{"formula": "silver(III) oxide", "sg": "Fdd2", "case": "temperature: 300", "xc": "Boltzmann equation in PET-MAD, on a structure that the potential relaxed and DFT didn't", "isotropic average of the lattice thermal conductivity κ_l at room temperature from MLP-based BTE calculations [W/m·K]": 18.55, "maximum directional lattice thermal conductivity κ_lat at room temperature (BTE with MLIP force constants) [W/m·K]": 23.28, "lattice thermal conductivity along the least conductive direction at room temperature (BTE, machine-learned potential) [W/m·K]": 12.71, "ratio of κ_L along the most conductive direction to that along the least conductive at room temperature (Boltzmann transport, ML interatomic potential)": 1.83, "orientation-averaged phonon thermal conductivity at room temperature excluding phonon-isotope scattering (BTE with MLIP force constants) [W/m·K]": 18.83, "average phonon linewidth as a percentage of frequency at room temperature from a BTE calculation with a machine learning potential (MLP) [%]": 0.59}
{"formula": "cadmium oxide", "sg": "F-43m", "case": "temperature: 300", "xc": "Boltzmann equation in PET-MAD, on a structure that the potential relaxed and DFT didn't", "isotropic average of the lattice thermal conductivity κ_l at room temperature from MLP-based BTE calculations [W/m·K]": 14.45, "maximum directional lattice thermal conductivity κ_lat at room temperature (BTE with MLIP force constants) [W/m·K]": 14.45, "lattice thermal conductivity along the least conductive direction at room temperature (BTE, machine-learned potential) [W/m·K]": 14.45, "ratio of κ_L along the most conductive direction to that along the least conductive at room temperature (Boltzmann transport, ML interatomic potential)": 1.00, "orientation-averaged phonon thermal conductivity at room temperature excluding phonon-isotope scattering (BTE with MLIP force constants) [W/m·K]": 14.87, "average phonon linewidth as a percentage of frequency at room temperature from a BTE calculation with a machine learning potential (MLP) [%]": 1.29}
{"formula": "GaAs", "sg": "F-43m", "case": "temperature: 300, grain: 20", "measured": "thermal conductivity 0.46 W/(cm K), or 46 W/(m K) (300 K)", "xc": "Boltzmann equation in PET-MAD, on a structure that the potential relaxed and DFT didn't", "isotropic average of the lattice thermal conductivity κ_l at room temperature from MLP-based BTE calculations [W/m·K]": 36.39, "maximum directional lattice thermal conductivity κ_lat at room temperature (BTE with MLIP force constants) [W/m·K]": 36.39, "lattice thermal conductivity along the least conductive direction at room temperature (BTE, machine-learned potential) [W/m·K]": 36.39, "ratio of κ_L along the most conductive direction to that along the least conductive at room temperature (Boltzmann transport, ML interatomic potential)": 1.00, "orientation-averaged phonon thermal conductivity at room temperature excluding phonon-isotope scattering (BTE with MLIP force constants) [W/m·K]": 37.15, "average phonon linewidth as a percentage of frequency at room temperature from a BTE calculation with a machine learning potential (MLP) [%]": 0.52}